[PET-OMAD-S (machine-learned potential)] Nb6TaMo [Cmcm]: bulk modulus = 162 GPa